Simulation summary

Formula	Symmetry	Method	Result
SiC	P-6m2	non-SCC DFTB (tight binding)	unit-cell volume (Z = 1) 23.26 Å³
UPdGa	P-62m	SevenNet-0 (machine-learned potential)	unit cell volume (9 atoms) 175.5 Å³
WTe2	R3m	r²SCAN+rVV10	unit cell volume (hexagonal axes) 233.1 Å³; number of formula units Z 3; volume per atom 25.90 Å³
ferroelectric orthorhombic HfO2	-	SevenNet-l3i5+D3(BJ) (machine-learned potential)	unit-cell volume (12 atoms) 133.1 Å³